First-principles data

compound & space group & functional & real dielectric function ε$_1$(633 nm) & Im(ε) at 633 nm \\
\hline
CaPd2Al3 & P6/mmm & r²SCAN & -5.2 & 6.5 \\
Nb14WMo & Cmmm & r²SCAN & -2.8 & 22 \\
LaMgIn$_3$ & I$\bar{4}$m2, no. 119 & r²SCAN & 1.3 & 26 \\
Hf$_3$Cu$_2$Al$_3$ & Cmcm, no. 63 & r²SCAN & -2.9 & 16 \\
CaAu$_2$Zn$_6$ & P4/mmm, no. 123 & r²SCAN & -19 & 16 \\
Mg$_2$Ag$_4$ZnGa$_2$ & C2/m, no. 12 & r²SCAN & -23 & 17 \\
Ba2CuZn3Ga4 & P-4m2 & r²SCAN & -6.6 & 14 \\
CaLaGa & P6$_3$/mmc, no. 194 & r²SCAN & 1.2 & 23 \\
Sr3Ni2Zn9 & Immm & r²SCAN & -7.2 & 14 \\
Zr$_5$Ru$_6$Al & Immm, no. 71 & r²SCAN & 8.8 & 22 \\
Ag$_6$AuSn & Pmm2, no. 25 & r²SCAN & -19 & 12 \\
Mg$_2$Ag$_3$Ga$_4$ & C2/m, no. 12 & r²SCAN & -25 & 21 \\
Ni$_3$Si & I4/mmm, no. 139 & r²SCAN & -8.9 & 24 \\
La$_2$Au$_4$Al$_3$Ge & P$\bar{4}$m2, no. 115 & r²SCAN & -1.9 & 21 \\
Cr$_4$RuRh & F$\bar{4}$3m, no. 216 & r²SCAN & 4.3 & 47 \\
Ti$_4$RuRh$_3$ & P4/mmm, no. 123 & r²SCAN & 8.4 & 17 \\